Computed values

Q: What does r²SCAN give for DyIrF7 (P21)?
A: The ΔEf is -2.9 eV per atom.

Task: estimate the r²SCAN+U+rVV10 result for MnN₂H₆Cl₂ (C2/m).
Answer: volume 11 Å³ per atom

Task: estimate the r²SCAN+rVV10 with HSE06 band edges result for Mg_In in CuAu-type GaInAs₂ (in the growth that favours it most).
Answer: ΔHf (EF = E_VBM + Eg/2) 0.44 eV

Q: What does GGA-PBEsol give for GaInTi₆N₂ (Fm3̄m)?
A: The volume is 14 Å³ per atom.

Task: estimate the r²SCAN result for BiTaTi₄ (P1̄).
Answer: ΔEf 0.0 eV per atom

Q: What does PET-OMat-S (machine-learned potential) give for AlPtRhMn (F4̄3m)?
A: The ΔEf is -0.7 eV per atom.

Q: What does r²SCAN give for Ga₁₂CoU₄ (Im3̄m)?
A: The root-mean-square displacement of U along one axis at 0 K is 0.028 Å, the root-mean-square displacement of Co along one axis at 0 K is 0.043 Å and the root-mean-square displacement of Ga along one axis at 0 K is 0.043 Å.

Task: estimate the r²SCAN result for PtK₂RbO₄ (I4̄m2).
Answer: Néel temperature 4.7 K, mean-field critical temperature 12 K and Curie–Weiss θ -34 K